Computed values

Al3Ga2Sb5 (Cm) | DFT (PBE) | cell volume V 603.2 Å³ | number of formula units Z 2
SrAgF4 (I4/mcm) | DFT (r2SCAN) | volume of the unit cell 370.1 Å³ | number of atoms in the cell 24
Cs2Ca2H2Cl3F (Cmme) | DFT (r2SCAN) | unit cell volume (40 atoms) 1028 Å³
C2Hf3N2Ti (Pmm2) | DFT (r2SCAN) | conventional cell volume 92.60 Å³ | number of formula units Z 1
AuBaGa (P2_13) | DFT (r2SCAN) | cell volume V 338.5 Å³ | number of atoms in the cell 12
C4KN4Na3 (Fmm2) | DFT-LDA | cell volume 754.4 Å³ | number of formula units Z 4
Ba2O4Sn (Ama2) | DFT (PBEsol) | conventional cell volume 529.9 Å³ | number of atoms in the cell 28
HfO8Ta3 (Immm) | DFT (PBE) | volume of the unit cell (Z = 2) 293.0 Å³
H-BLaO3 | r²SCAN+rVV10 | cell volume V (10 atoms) 126.8 Å³
Cl6SrTi (R3) | r²SCAN+rVV10 | volume of the conventional unit cell (hexagonal axes) 643.2 Å³ | number of atoms in the cell 24
ScZrSi2P2 (P4mm) | DFT (r2SCAN) | volume of the unit cell 103.8 Å³ | number of formula units Z 1
Li4CaP2 (R-3m) | DFT (PBEsol) | volume of the conventional unit cell (hexagonal axes) 339.6 Å³ | number of formula units Z 3
CaNi5 (P6/mmm) | DFT (PBE) | cell volume (Z = 1) 83.04 Å³
potarite (HgPd) | DFT (r2SCAN) | cell volume V (2 atoms) 35.31 Å³ | volume per atom 17.65 Å³
Fe4Pt2Pd2Ni (C2/m) | DFT (PBEsol) | unit cell volume 234.3 Å³ | number of formula units Z 2
PtZr (Cmcm) | BLYP | unit cell volume (Z = 4) 162.2 Å³ | volume per atom 20.27 Å³